{"compound": "monoclinic Cu2GaInO4", "space_group": "C2/m, no. 12", "method": "PET-OMAD-S (machine-learned potential)", "cell volume V [Å³]": 196.3, "number of formula units Z": 2}
{"compound": "rhombohedral InMgSb", "space_group": "R3m, no. 160", "method": "DFT-r2SCAN", "cell volume (hexagonal axes) [Å³]": 498.0, "number of formula units Z": 6, "volume per atom [Å³]": 27.66}
{"compound": "cubic InRh7", "space_group": "Fm-3m, no. 225", "method": "vdW-DF-cx", "cell volume V [Å³]": 458.4, "number of formula units Z": 4}
{"compound": "Si2CGe", "space_group": "P3m1", "method": "DFT-PBE", "volume of the conventional unit cell (Z = 1) [Å³]": 61.81}
{"compound": "tetragonal ordered Ga0.6Al0.4As0.4Sb0.6", "space_group": "I-4m2, no. 119", "method": "DFT-PBEsol", "volume of the conventional unit cell [Å³]": 526.6, "number of atoms in the cell": 20}
{"compound": "tetragonal Al15Cu4GaLa5", "space_group": "I4, no. 79", "method": "DFT-r2SCAN", "unit cell volume (Z = 2) [Å³]": 989.0}
{"compound": "rhombohedral AlB6N7", "space_group": "R3, no. 146", "method": "PET-OMat-S (machine-learned potential)", "unit cell volume (hexagonal axes, 42 atoms) [Å³]": 411.2, "volume per atom [Å³]": 9.790}
{"compound": "B2 TiNi", "space_group": "Pm-3m", "method": "DFT-r2SCAN", "unit cell volume [Å³]": 26.68, "number of atoms in the cell": 2, "volume per atom [Å³]": 13.34}
{"compound": "monoclinic AlNbO4", "space_group": "C2/m, no. 12", "method": "SOGGA", "cell volume V [Å³]": 280.7, "number of formula units Z": 4}
{"compound": "cubic AlBa2BiO6", "space_group": "Fm-3m, no. 225", "method": "SevenNet-l3i5 (machine-learned potential)", "unit cell volume (40 atoms) [Å³]": 562.1}
{"compound": "cubic Hg3Se4Zn", "space_group": "P-43m, no. 215", "method": "HSEsol", "conventional cell volume [Å³]": 213.8, "number of formula units Z": 1}
{"compound": "monoclinic B5CdK3O10", "space_group": "P21/c, no. 14", "method": "r2SCAN+D3", "cell volume V (Z = 4) [Å³]": 1002}